W$_{0.5}$Mo$_{0.5}$S$_{2}$ (P6$_{3}$/mmc), random solid solution; hybrid DFT (HSE06); energy separation between the VBM and the lowest conduction band at the K point 1.56 eV
AlNb$_{0.5}$Ta$_{0.5}$O$_{4}$ (C2/m), random solid solution; hybrid DFT (HSE06); energy gap to the conduction band edge at the zone-boundary point k = (0, 0, 0.5) 5.31 eV; band gap from the valence band maximum to the conduction band edge near k = (0.83, 0, −0.17) 5.40 eV; band gap from the valence band maximum to the conduction band edge near k = (0.03, 0.43, 0.48) 5.62 eV
HfSTe (P$\bar{3}$m1), random solid solution; hybrid DFT (HSE06); M-point conduction band edge relative to the VBM 0.82 eV; band gap from the valence band maximum to the conduction band edge near k = (0, 0.29, 0.26) 0.94 eV
ZnGe(As$_{0.893}$P$_{0.107}$)$_{2}$ (I$\bar{4}$2d), random solid solution; hybrid DFT (HSE06); energy gap to the conduction band edge at the zone-boundary point k = (0.5, 0.5, 0) 1.37 eV
Cu$_{3}$Sb$_{0.875}$As$_{0.125}$S$_{4}$ (I$\bar{4}$2m), random solid solution; hybrid DFT (HSE06) (remark: The semilocal gap was 0.15 eV narrower at other k-points than at the end members' valleys, so the gap is too wide by about that); energy gap to the conduction band edge at the zone-boundary point k = (0.5, 0.5, 0) 0.49 eV; energy gap to the conduction band edge at the zone-boundary point k = (0.5, 0.5, 0.5) 0.72 eV